Simulation summary

orthorhombic TlTaWO$_6$ (Ima2) was studied in PET-MAD corrected by r2SCAN, where its mean linear thermal expansion from 300 K to 1200 K in dynamics under a potential corrected by DFT equals 2.7 10⁻⁶/K and its size of the mean linear thermal expansion from 300 to 1200 K equals 2.7 10⁻⁶/K.

Within PET-MAD corrected by r2SCAN, by classical dynamics, hafnon (hafnium silicate) (temperature: 1200) is found to have a mean linear thermal expansion from 300 K to 1200 K in dynamics under a potential corrected by DFT of 5.3 10⁻⁶/K.